{"compound": "As4GaGd3Na3", "space_group": "P6_3mc, no. 186", "method": "PBE+U", "remark": "another spin order may be lower", "magnetic moment [μB/formula unit]": 22.64}